Computed values

compound & space group & case & method & remark & result \\
\hline
Nb$_4$VN$_5$ & P$\bar{6}$m2 & neutral vacancy on the N sublattice (v$_\text{N}$) (site 1 of 3), 40-atom simulation cell & PBEsol & - & DOS within ~0.4 eV of E$_F$ 0.262 states/eV per atom \\
MgZrNi$_2$ & P4/mmm & ordered P4/mmm structure with 67% unlike-atom pairs & r2SCAN & - & DOS within ~0.4 eV of E$_F$ 0.707 states/eV per atom \\
Li2AuSb & F-43m & - & PBEsol & - & DOS within ~0.4 eV of E$_F$ 0.097 states/eV per atom \\
Zr5Ge3 & Fmmm & Sb substituting for Ge (9-fold site), 1 in 12 & GAM & - & DOS within ~0.4 eV of E$_F$ 0.878 states/eV per atom \\
V$_5$RhPt$_4$ & P4/mmm & - & HSE06 & - & DOS within ~0.4 eV of E$_F$ 0.544 states/eV per atom \\
Sr$_2$Zn$_4$AlGaGe$_2$ & Amm2 & - & PBEsol & doubtful: it relaxed to a cell whose proportions differ from the given one's by over 8% & DOS within ~0.4 eV of E$_F$ 0.238 states/eV per atom; Voigt–Reuss–Hill shear modulus 43.52 GPa; Young's modulus (Voigt–Reuss–Hill average) 106.0 GPa; maximum phonon frequency at Γ (simulation cell) 323.2 1/cm; SrZn$_2$GaGe–SrZn$_2$AlGe mixing energy (I4mm endmembers as reference) 1.667 meV atom⁻¹; Poisson's ratio (Voigt–Reuss–Hill average) 0.218 \\
Mg$_2$Au$_3$Cu & Cmmm & - & MS-B86bl & doubtful & DOS within ~0.4 eV of E$_F$ 0.265 states/eV per atom \\
La$_3$Pd$_2$O$_7$ & I4/mmm & - & PBEsol+U & - & DOS within ~0.4 eV of E$_F$ 0.184 states/eV per atom \\